Calculations on CsKSb₂SSe₃ (space group P1, no. 1) (-0.75% isotropic strain within the (001) plane) with r2SCAN meta-GGA yield a distance from Cs to its farthest first-shell neighbor of 3.685 Å and an out-of-plane strain ε⊥ for the (001) orientation of 0.308 %.